Computed values

compound, space group, method, remark, result
intermetallic ScPd5Au4, #65, r²SCAN, -, unit-cell volume (20 atoms) 325.8 Å³
Ba3WSe6 (barium tungsten selenide), #225, vdW-DF, -, unit-cell volume 1411 Å³; number of atoms in the cell 40
CrAlHfN3, I4mm, SCAN, doubtful: the cell isn't fully relaxed, unit-cell volume 115.3 Å³; number of formula units Z 2
SnSi3 (tin silicide), #25, PET-MAD-S 1.6 (machine-learned potential), -, unit-cell volume 187.6 Å³; number of formula units Z 2; volume per atom 23.45 Å³